Sc2CI2 (space group R-3m) was studied in DEVSIM, from AMSET on HSE06's bands (remark: with a gap too narrow to bar tunnelling), where its on-current of the n-type transistor equals 496 μA/μm.